LDA gives Cu3As (space group Pm-3m) a cell volume V of 88.58 Å³ and a number of atoms in the cell of 4. PBE predicts that BaNi2Si4 (space group I4/mmm) has a cell volume V (14 atoms) of 274.3 Å³. PBE gives delta′-NbN a cell volume V (Z = 2) of 43.32 Å³. PBE gives Pb4(BO3)2(SO4) (space group P2_1/c) a cell volume V of 1060 Å³ and a number of formula units Z of 4. PBEsol gives BaSr2Y (space group P4/mmm) a cell volume V of 184.9 Å³, a number of atoms in the cell of 4 and a volume per atom of 46.23 Å³. PBE predicts that hcp Sr (space group P6_3/mmc) has a cell volume V (2 atoms) of 110.9 Å³. HSE06 gives InGaSeS2 (space group Cmc2_1) a cell volume V of 512.8 Å³ and a number of formula units Z of 4. PBEsol predicts that tetragonal CaTiO3 perovskite has a cell volume V (Z = 4) of 222.3 Å³. r2SCAN predicts that PdGaBr6 (space group P-1) has a cell volume V (Z = 1) of 210.4 Å³. SOGGA11 predicts that Ca2HfO4 (space group Pbam) has a cell volume V of 191.3 Å³ and a number of formula units Z of 2. PBE predicts that chalcopyrite MgSiP2 (space group I-42d) has a cell volume V (Z = 4) of 339.0 Å³ and a volume per atom of 21.19 Å³. r2SCAN predicts that ErMn2O5 (space group Pbam) has a cell volume V (32 atoms) of 340.8 Å³ and a volume per atom of 10.65 Å³. PBE predicts that KFe2N2 (space group I4/mmm) has a cell volume V (10 atoms) of 131.4 Å³ and a volume per atom of 13.14 Å³. r2SCAN+rVV10 gives Cs3Cd2Cl4F3 (space group Imm2) a cell volume V of 625.4 Å³ and a number of atoms in the cell of 24. HSE06 predicts that Li2PtAl (space group F-43m) has a cell volume V of 216.8 Å³ and a number of formula units Z of 4. HSEsol predicts that K2NaSiH3S2 (space group I4cm) has a cell volume V of 720.4 Å³ and a number of atoms in the cell of 36. PET-MAD-S 1.6 (machine-learned potential) predicts that HfCu3Se4 (space group P-43m) has a cell volume V (8 atoms) of 183.9 Å³. r2SCAN predicts that SnSe3 (space group P2_1/m) has a cell volume V of 230.1 Å³ and a number of formula units Z of 2. r2SCAN gives WIrB4 (space group P-6m2) a cell volume V of 56.22 Å³ and a number of formula units Z of 1. MACE-MPA-0+D3(BJ) (machine-learned potential) gives CaPbCdO2Cl2 (space group Cm) a cell volume V of 292.6 Å³, a number of formula units Z of 2 and a volume per atom of 20.90 Å³. r2SCAN gives V3SnN (space group Pm-3m) a cell volume V of 64.34 Å³ and a number of atoms in the cell of 5. r2SCAN gives Ca2AuSi2 (space group C2/m) a cell volume V (20 atoms) of 446.0 Å³. r2SCAN gives CuPS (space group Pnma) a cell volume V of 207.6 Å³ and a number of formula units Z of 4. r2SCAN gives LaYO3 (space group P-3m1) a cell volume V of 150.0 Å³ and a number of atoms in the cell of 10. r2SCAN gives Nb4GaB (space group P4/mcc) a cell volume V (Z = 2) of 184.7 Å³. GFN1-xTB (tight binding) predicts that GaAl4PAs4 (space group R3m) has a cell volume V (hexagonal axes, 30 atoms) of 659.7 Å³. SevenNet-l3i5 (machine-learned potential) predicts that TaTi2Ge2Si4 (space group P2) has a cell volume V of 135.0 Å³, a number of atoms in the cell of 9 and a volume per atom of 15.00 Å³. r2SCAN+rVV10 predicts that CsYCdSe3 (space group Cmcm) has a cell volume V of 745.4 Å³ and a number of atoms in the cell of 24. revPBE+D3 gives C5H4OS2 (space group P2_1) a cell volume V of 293.5 Å³ and a number of atoms in the cell of 24. r2SCAN predicts that K2PdH3Cl (space group Amm2) has a cell volume V of 266.3 Å³ and a number of formula units Z of 2. rVV10 gives TaVSn2Se8 (space group P-1) a cell volume V (Z = 1) of 300.3 Å³. PET-OMAD-S (machine-learned potential) gives PtCdSeTe (space group P4/mmm) a cell volume V (Z = 1) of 86.71 Å³.